Simulation summary

| formula | space group | theory | result |
|---|---|---|---|
| MnTi6Sb2 | P-62m | r²SCAN + SOC | magnetic anisotropy constant 0.067 MJ/m³; magnetic anisotropy energy 0.067 meV per magnetic atom |
| Ga2ZnRuLa | P4/mmm | DFT-r2SCAN | quadrupole coupling size (Ru) 6.83 MHz; highest NQR line (Ru) 2.05 MHz; field gradient Vzz (Zn) -12.0 ×10²¹ V/m²; field gradient's asymmetry (Zn) 0.00; quadrupole coupling size (Zn) 35.3 MHz; highest NQR line (Zn) 10.6 MHz |